Computed values

Heusler MnCo2Si in Fm-3m was studied in vdW-DF-cx, where its total magnetic moment equals 5.00 μB/formula unit.
Sr3Nb4O12 in Im-3 was studied in DFT-r2SCAN, where its net magnetic moment equals 0.00 μB per formula unit.